DFT results

r²SCAN predicts that Mg3TaRh4 (space group R-3m) has a bulk modulus B of 158 GPa. r²SCAN predicts that NaZn(CO3)(OH) (space group Pc) (at T = 300 K) has a percentage ratio of third-order to harmonic forces under classical thermal sampling of 15. r²SCAN gives SrAuSn2 (space group Cmcm) a calculated band-gap energy of 0.0 eV. BEEF-vdW predicts that DyCu2Sn2 (space group I4/mmm) (remark: doubtful: it includes the strain energy of another functional's geometry) has a ΔHf of -0.3 eV per atom. HSE gives TaNbRh2Sn2 (space group Pm) a calculated band-gap energy of 1.5 eV. r²SCAN predicts that Hf2CuGe4 (space group Cmcm) has a mean interband ε″ (800–2500 nm) of 39. r²SCAN gives Ca3Zn4Ge4 (space group Immm) a Zn 3d orbital occupancy per atom of 10, a centroid of the occupied Zn 3d PDOS (EF = 0) of -8.08 eV, a Ge 4s orbital occupancy per atom of 1.7, a centroid of the occupied Ge 4s PDOS (EF = 0) of -8.98 eV, a Ge 4p orbital occupancy per atom of 4.0 and a centroid of the occupied Ge 4p PDOS (EF = 0) of -2.94 eV. HSE06 + SOC predicts that electrons in La3Ga3Al2SnO14 (space group P321) has a maximum power factor per unit relaxation time (PF/τ) at 300 K of 2.6 ×10¹⁰ W/(m K² s), a maximum power factor per unit relaxation time (PF/τ) at 600 K of 7.4 ×10¹⁰ W/(m K² s) and a maximum power factor per unit relaxation time (PF/τ) at 900 K of 13 ×10¹⁰ W/(m K² s). r²SCAN predicts that LaPd6Au (space group P4/mmm) has a g(EF) of 0.59 per eV per atom. HSE03 predicts that ZrTa (space group P4/nmm) (constrained to the ZrMo lattice) has a calculated band-gap energy of 0.0 eV. r2SCAN+rVV10 predicts that CaZr4Se8 (space group R-3m) has an average QTAIM atomic volume of Ca of 13.4 Å^3, an average QTAIM atomic volume of Zr of 13.7 Å^3 and an average QTAIM atomic volume of Se of 33.4 Å^3. r2SCAN with HSE06 band edges gives Ti-site Ni in tetragonal perovskite BaTiO3 (remark: further charges may be stable; By its imaginary polar vibration the perfect crystal would distort at 0 K, and these numbers are for the undistorted form) a no-phonon line energy for electron trapping by the defect in charge state 0 of 2.32 eV, an average vibrational quantum for electron capture by a centre of charge 0 of 62 meV, a lower limit of the Huang-Rhys parameter for electron capture at q = 0 of 18.9, a classical activation energy for non-radiative electron capture by a centre of charge 0 of 0.28 eV and an emission peak energy for radiative electron capture in charge state 0 of 1.15 eV. r²SCAN predicts that Ni2Pt (space group Pm) has a total magnetic moment per atom of 0.7 μB per atom. r²SCAN predicts that RuIrZnGa (space group F-43m) has an interband contribution to ε2 at 3 eV of 11 and an interband contribution to ε2 at 5 eV of 5.7. r2SCAN+rVV10 predicts that Rb2PaUTe4 (space group P2/m) has a Pa-6d N(EF) per eV per Pa atom of 0.36, a Pa-5f N(EF) per eV per Pa atom of 1.06, a U-6d N(EF) per eV per U atom of 0.42, a U-5f N(EF) per eV per U atom of 0.16, a Te-5s N(EF) per eV per Te atom of 0.003 and a Te-5p N(EF) per eV per Te atom of 0.037. HSE gives MgSbAlTe4 (space group I-4) an average electron effective mass of 0.43 m_0. r2SCAN+rVV10 gives LaZnSiSb (space group Cmcm) a ΔHf of -0.6 eV per atom. r2SCAN+rVV10 gives Cr2Te2BrCl (space group Pmm2) (at T = 600 K) a heat-carrier mean free path (median) of 19 nm, a median group velocity of heat-carrying phonons of 1.9 km s⁻¹ and a median relaxation time of heat-carrying phonons of 8.6 ps. r²SCAN gives Li4NI (space group Pbcm) an E_hull of 28 meV per atom, a cohesive energy Ec of 2.81 eV per atom, a ρ of 2.59 g cm⁻³ and an energy of formation including the spin-orbit interaction of -0.749 eV per atom. r2SCAN + SOC predicts that Rb2PdSb2 (space group Cmcm) has a valence-band spin-splitting energy of 0.00 meV, a valence-band spin-splitting coefficient α of 0.00 eV Å, a CB spin splitting of 0.00 meV and a coefficient α of the linear-in-k spin splitting in the conduction band of 0.00 eV Å. r²SCAN gives the Na2Ag4In3 (10-10) surface (space group P-3m1) a surface energy per unit area of 0.5 J/m2. MACE-MPA-0 (machine-learned potential) gives LiLa2NbO6 (space group R3) a bulk modulus B of 58 GPa. BLYP predicts that BaO (space group F-43m) has a volume per atom of 28 Å^3/atom. HSE gives mobile holes (h⁺) in TbAuGe (space group P63mc) a Seebeck coefficient at 300 K and a carrier concentration of 1e+18 cm⁻³ of -27 μV/K, a Seebeck coefficient at 300 K and a carrier concentration of 1e+19 cm⁻³ of -26 μV/K and a Seebeck coefficient at 300 K and a carrier concentration of 1e+20 cm⁻³ of -10 μV/K.